Q: What does GFN1-xTB (tight binding) give for alpha-titanium in P63/mmc, hexagonal (+1% isotropic strain within the (10-10) plane)?
A: The strain energy per atom is 3.794 meV/atom and the average in-plane stress (tensile positive) is 2.311 GPa.

Q: What does PET-OMat-S (machine-learned potential) give for Pd10SeS7 in P1 (-1% uniaxial strain along [010])?
A: The strain energy per atom is 0.431 meV/atom and the uniaxial tensile stress (negative in compression) is -0.772 GPa.

Task: estimate the rev-vdW-DF2 result for SiP2O6F2 in P-3 (-0.75% biaxial strain in the (0001) plane).
Answer: strain energy per atom 0.694 meV/atom and average in-plane stress (tensile positive) -1.016 GPa

Task: estimate the rVV10 result for GeBi2Te4 in R-3m (-1.5% uniaxial strain along [0001], other dimensions held).
Answer: strain energy per atom 1.169 meV/atom and uniaxial tensile stress (negative in compression) -0.762 GPa